Task: estimate the r2SCAN+U+rVV10 result for CrN₆H₁₈I₇ [#12].
Answer: site moments (Cr) 2.55 μB

Q: What does DFT (r2SCAN) give for Li₄ZnF₇ [#8]?
A: The site moments (Zn) is 0.23 μB.

Task: estimate the r2SCAN+U result for CrV₂O₄ [#88].
Answer: site moments (Cr) 3.08 μB and site moments (V) 1.60 μB

Q: What does r2SCAN+rVV10 give for CsHgPuS3 [Cmcm]?
A: The site moments (Pu) is 4.77 μB.

Task: estimate the r2SCAN+rVV10 result for HgMnSe2 [R-3m].
Answer: site moments (Hg) -0.05 μB, site moments (Mn) 3.27 μB and site moments (Se) -0.14 μB

Task: estimate the r2SCAN+rVV10 result for K₄YNp₃Se₈ [#166].
Answer: site moments (Np) 3.75 μB

Q: What does DFT (r2SCAN) give for In₃PuS₆ [#11]?
A: The site moments (Pu) is 4.71 μB.

Q: What does r2SCAN+U give for CsCaUBr6 [P-31c]?
A: The site moments (U) is 2.79 μB.

Q: What does DFT (r2SCAN) give for Am₂O₂Se [#164]?
A: The site moments (Am) is 5.44 μB, the site moments (O) is -0.08 μB and the site moments (Se) is -0.12 μB.

Task: estimate the DFT (r2SCAN) result for Ba₂Sr₃Si₄ [#14].
Answer: site moments (Ba) 0.05 μB

Q: What does DFT (r2SCAN) give for Sc₅SnSi₂ [#140]?
A: The site moments (Sn) is -0.04 μB.

Task: estimate the DFT (r2SCAN) result for Sr₂LaIn [#99].
Answer: site moments (La) 0.37 μB and site moments (In) -0.10 μB